Sn₂InCu₆Rh₃ (space group C2/m), under +1.5% shear between [010] and [100] by PBEsol → lowest optical phonon frequency at Γ (imaginary shown as negative) 75.52 cm⁻¹
MoTeS₄ (space group P2/m) by rVV10 (remark: doubtful: it relaxed to a cell whose proportions differ from the given one's by over 8%) → lowest optical phonon frequency at Γ (imaginary shown as negative) 76.55 cm⁻¹
Th₂As₂Se (space group P3̄m1) by r²SCAN → lowest optical phonon frequency at Γ (imaginary shown as negative) 66.15 cm⁻¹
Ca₄H₆BrCl (space group C2/m), (010) biaxial strain, ε_∥ = +1.5%, ε_⊥ = 0 by r²SCAN+D3(BJ) → lowest optical phonon frequency at Γ (imaginary shown as negative) 97.05 cm⁻¹, direction-averaged optical dielectric constant 4.255, directionally averaged long-wavelength refractive index 2.063
infinite-layer CuCaO₂, uniaxial [110] strain of -0.75% by HSE06 → lowest optical phonon frequency at Γ (imaginary shown as negative) 161.6 cm⁻¹
NOIF₄ (space group I4cm), under an applied pressure of 3 GPa by PET-OMAD-S+D3(BJ) (machine-learned potential) → lowest optical phonon frequency at Γ (imaginary shown as negative) 71.58 cm⁻¹
Ta₂ZrC (space group Cmmm) by r²SCAN → lowest optical phonon frequency at Γ (imaginary shown as negative) 110.8 cm⁻¹
AlAuCo (space group F4̄3m) by EAM (force field) (remark: not the ground state) → lowest optical phonon frequency at Γ (imaginary shown as negative) 161.2 cm⁻¹
Zn₂GeO₄ (space group Cmmm), cell parameters taken from Zn₂SnO₄ by PBE0 → lowest optical phonon frequency at Γ (imaginary shown as negative) -120.6 cm⁻¹
ZrV2S2Se4 (space group C2) by rVV10 → lowest optical phonon frequency at Γ (imaginary shown as negative) 82.30 cm⁻¹
MoV₃ (space group P4/mmm) by PBEsol → lowest optical phonon frequency at Γ (imaginary shown as negative) 207.8 cm⁻¹, phonon contribution to the basal-plane electrical resistivity at 300 K 18.60 μΩ-cm, phonon-limited resistivity along the c axis at 300 K 17.95 μΩ-cm, λ_ep 1.015, electron MFP at 300 K 2.821 nm
I₂Br (space group C2), uniaxial [010] strain of +3% by vdW-DF-C09 → lowest optical phonon frequency at Γ (imaginary shown as negative) 34.60 cm⁻¹